Computed values

PET-MAD, harmonic, on a structure that the potential relaxed and DFT didn't run on Ga3S4 (Pnnm) finished: ω_upper/ω_lower of the lowest phonon gap (MLIP, 1 if none) = 1.3, zero-point energy from a machine-learned potential = 41.1 meV atom⁻¹, MLIP vibrational entropy S_vib at 298 K = 206.5 J/(mol K)
a learned potential, harmonic, on a structure that the potential relaxed and DFT didn't run on WSiO5 (P4/n) finished: ω_upper/ω_lower of the lowest phonon gap (MLIP, 1 if none) = 1.18, zero-point energy from a machine-learned potential = 90.3 meV atom⁻¹, MLIP vibrational entropy S_vib at 298 K = 109.9 J/(mol K)
a learned potential, harmonic, on a structure that the potential relaxed and DFT didn't run on Ta7B4C4 (Immm) finished: ω_upper/ω_lower of the lowest phonon gap (MLIP, 1 if none) = 1.89, zero-point energy from a machine-learned potential = 74.9 meV atom⁻¹, MLIP vibrational entropy S_vib at 298 K = 280 J/(mol K)
PET-MAD, harmonic, on a structure that the potential relaxed and DFT didn't run on LaW2N3 (P4/mmm) finished: ω_upper/ω_lower of the lowest phonon gap (MLIP, 1 if none) = 1.13, zero-point energy from a machine-learned potential = 54.6 meV atom⁻¹, MLIP vibrational entropy S_vib at 298 K = 150.0 J/(mol K)